DFT results

compound  symmetry  method  result
junction between β-Ga2O3 and β-AlGa0.75In0.25O3 grown on β-Ga2O3(001)  -  a dielectric-dependent hybrid+SOC  conduction band offset Ec(β-AlGa0.75In0.25O3) − Ec(β-Ga2O3) 0.528 eV; calculated bandgap of β-Ga2O3 5.04 eV; calculated bandgap of β-AlGa0.75In0.25O3 5.71 eV
orthorhombic TiMg2NaF8  Cmmm  r2SCAN+U  Js 0.082 T
Cs2AgInCl6 double perovskite  Fm-3m  r2SCAN+rVV10 shifted to the HSE06 gap  α_dir(589 nm) 0.00 per μm; ideal solar conversion efficiency of a 0.5 micron thick PV cell without phonon-assisted absorption 5.0 %
CuAlI4  P-42c  hybrid DFT (HSE06)  calculated energy band gap 3.8 eV